Calculated properties

rhombohedral ZrSe₂ in R-3m, rhombohedral by HSE06, on the structure from r2SCAN+D4, of the electrons alone, at long wavelengths → Δn (HSE06) 1.043, refractive index n (HSE06) 2.966